At the TM level, a Hf dopant on a Ti site in NbO6Pb2Ti (space group P4/mmm) (1 in 4) (remark: doubtful: it includes the strain energy of another functional's geometry) shows a ΔE_sub of -0.72 eV.
According to r2SCAN, PbPd2Tb2 (space group P4/mbm) has an average interband contribution to Im(ε) in the 800–2500 nm range of 35.
According to rev-vdW-DF2, Ga2SeS (space group R3m) (+2% biaxial strain in the (0001) plane, other dimensions held) has an average electron effective mass of 0.13 m0.
According to r2SCAN, AlNi12Pt3 (space group P4/mmm) has a mean net atomic charge of Ni from Bader analysis of 0.00 e, a mean net atomic charge of Pt from Bader analysis of -0.69 e and a mean net atomic charge of Al from Bader analysis of 2.01 e.
According to r2SCAN+rVV10, CO4Si (space group C2) has a ΔE_f of -2.19 eV/atom.
According to r2SCAN, B2Co3Y (space group P6/mmm) (no spin) has a ρ of 7.45 g/cm^3, an E_coh of 5.50 eV/atom and a DOS(E_F) of 0.55 per eV per atom.
According to r2SCAN+rVV10 with HSE06 band edges, the H interstitial in As2Ba2Ge (space group P2_1/c) has a number of unpaired electrons (q = +1) of 0.00, a number of unpaired electrons (q = 0) of 1 and a number of unpaired electrons (q = -1) of 0.00.
At the r2SCAN level, Zr2TiAgC (space group P4/mmm) shows a real permittivity ε′ at 633 nm of 8.0 and an absorptive part ε_2 of the complex permittivity for 633 nm light of 16.